Computed values

Calculations on monoclinic La4PdPt3Si4 [No. 5] with AM05 (remark: doubtful: it includes the strain energy of another functional's geometry) yield a mixing enthalpy with respect to I41md LaPdSi and I41md LaPtSi of -1.589 meV per atom.